Simulation summary

At the r2SCAN+rVV10 level, cadmium diarsenide (space group I4₁22, tetragonal) shows a ΔE_hull of 0.0 meV atom⁻¹, a cohesive energy Ec of 2.62 eV/atom and a crystallographic density Dx of 5.83 g/cm3. As measured, CdAs2 (I4122) has a density of 5.64 g/cm³ (tetragonal).